crystal	symmetry	case	functional	remark	result
NaCuBrI	P3m1	-	DFT-HSE06	-	volume per atom 32 Å^3/atom
ZnCd2S3	P-3m1	-	r2SCAN+D3(BJ)-ATM	doubtful	average high-frequency dielectric constant 8.068; polarization-averaged long-wavelength refractive index 2.840
Pd3CuGe2	Ibam	-	DFT-r2SCAN	-	ρλ figure of merit along the worst transport axis 15.4 ×10⁻¹⁶ Ω m²
Y3Ir2PdIn2Sn	Amm2	-	DFT-r2SCAN	-	Re(ε) at 633 nm 0.66; ε_2 at 633 nm 16
Mn2FePd5	I4/mmm	-	DFT-r2SCAN	-	V_zz(Mn) 1.45 ×10²¹ V/m²; electric field gradient asymmetry η at the manganese nucleus 0.03; Mn NQCC (absolute value) 11.6 MHz; position of the highest-frequency peak in the manganese NQR spectrum 3.47 MHz; V_zz(Fe) -4.01 ×10²¹ V/m²; electric field gradient asymmetry η at the iron nucleus 0.00
Sr2HfSnO6	P21/c	electrons	r2SCAN with spin–orbit coupling	-	Seebeck coefficient (1e+18 cm⁻³ doping, 300 K) -380 uV/K; Seebeck coefficient (1e+19 cm⁻³ doping, 300 K) -193 uV/K; Seebeck coefficient (1e+20 cm⁻³ doping, 300 K) -88 uV/K; Seebeck coefficient (1e+21 cm⁻³ doping, 300 K) -40 uV/K
CaCuSbTe3	P21/m	-	r2SCAN+rVV10	-	G 17.1 GPa; Young modulus 44.9 GPa; Poisson's ratio (μ) 0.31; crystal density 5.81 g/cm³; bulk modulus 39.3 GPa; universal elastic anisotropy (A_U) 2.2
CoGa2Al6	Immm	-	DFT-r2SCAN	-	plasma frequency 4.72 eV; Fermi-surface rms average of v_F 8.50 ×10⁵ m/s; ρλ 20.9 ×10⁻¹⁶ Ω m²; minimum plasma energy ħω_p 4.55 eV; maximum Drude plasma frequency 4.98 eV; ρλ product along the best axis 19.3 ×10⁻¹⁶ Ω m²